| Formula | Symmetry | Functional | Result |
|---|---|---|---|
| SrCaI4 | P2/m | LDA | cell volume V 232.7 Å³; number of formula units Z 1 |
| Zr2GeSiO8 | I-4 | PBEsol | cell volume 242.5 Å³; number of formula units Z 2 |
| TiW | Pm-3m | PET-MAD-S 1.6 (machine-learned potential) | unit cell volume 31.95 Å³; number of formula units Z 1 |
| InAlPAs | P2221 | mBEEF | unit cell volume 193.6 Å³; number of atoms in the cell 8 |
| Cd4HgTe2Se3 | Cm | Stillinger-Weber (force field) | unit cell volume 604.0 Å³; number of atoms in the cell 20; volume per atom 30.20 Å³ |
| AlBNP | P-6m2 | r2SCAN+D3(BJ) | unit cell volume 58.93 Å³; number of atoms in the cell 4 |
| pyrite-type silicon diarsenide | - | PET-OMAD-S (machine-learned potential) | unit cell volume 219.2 Å³; number of formula units Z 4 |
| NaInS2 | R-3m | PET-OMAD-S (machine-learned potential) | volume of the conventional unit cell (hexagonal axes) 249.3 Å³; number of formula units Z 3 |
| Tl4ZrO4 | I-4 | r2SCAN+rVV10 | conventional cell volume 389.2 Å³; number of atoms in the cell 18 |
| Zr4Pd3Au | Pm | r2SCAN | cell volume 154.8 Å³; number of atoms in the cell 8; volume per atom 19.35 Å³ |
| Ba3ZrSn2O9 | P-3m1 | r2SCAN | unit cell volume (15 atoms) 215.1 Å³ |
| ZrTa2NbN4 | P2/m | PW91 | unit-cell volume 89.22 Å³; number of formula units Z 1 |
| La2CrVO6 | C2/m | r2SCAN+U | unit cell volume (Z = 2) 239.2 Å³; volume per atom 11.96 Å³ |
| Ag6CS | P-6m2 | SevenNet-l3i5 (machine-learned potential) | unit cell volume (8 atoms) 140.5 Å³ |
| Cs2GeSe4 | C2/m | r2SCAN+rVV10 | unit cell volume (28 atoms) 997.9 Å³ |
| Cs2Na2ZrTe4 | C222 | r2SCAN+rVV10 | unit cell volume 767.5 Å³; number of formula units Z 2 |
| In2GaBAs4 | Pmm2 | PBEsol | unit cell volume (8 atoms) 181.4 Å³; volume per atom 22.68 Å³ |
| Zr2RhAu3 | P4/mmm | r2SCAN | unit cell volume (6 atoms) 110.0 Å³ |
| VMo5N3 | P3m1 | HSE06 | unit-cell volume 103.3 Å³; number of formula units Z 1 |
| HfAlC2 | P4/mmm | r2SCAN+rVV10 | unit-cell volume (Z = 1) 45.37 Å³ |
| calcite-type iron borate | - | PBEsol | unit cell volume (hexagonal axes) 263.9 Å³; number of atoms in the cell 30; volume per atom 8.796 Å³ |
| Sb6SSe2Te6 | Cm | SevenNet-l3i5+D3(BJ) (machine-learned potential) | unit-cell volume (Z = 2) 867.4 Å³ |
| ScAl2B6 | P6/mmm | r2SCAN+rVV10 | unit-cell volume (Z = 1) 79.92 Å³ |
| Ti8Rh7Al15 | Imm2 | r2SCAN | cell volume V 897.6 Å³; number of atoms in the cell 60 |